Computed values

crystal & symmetry & system & theory & relative change in the (001) interplanar spacing [%] \\
\hline
Pd2AuZn3 & P4/mmm & +1% isotropic strain within the (001) plane & r²SCAN & -1.543 \\